Simulation summary

crystal, symmetry, functional, result
tetragonal Rb₄Pb₃Sn intermetallic, "I4̄, #82", r2SCAN+rVV10, unit cell volume 2694 Å³; number of formula units Z 8
monoclinic magnesium molybdenum oxide MgMoO, "P2₁/m, #11", r2SCAN, unit cell volume 896.2 Å³; number of atoms in the cell 78; volume per atom 11.49 Å³
tetragonal copper magnesium gallium sulfide CuMg₂GaS₄, "I4̄2m, #121", HSE06, cell volume 333.3 Å³; number of atoms in the cell 16; volume per atom 20.83 Å³
cubic ordered Cs₀.₅Li₀.₅Sn, "Fd3̄m, #227", r2SCAN, cell volume V (64 atoms) 2461 Å³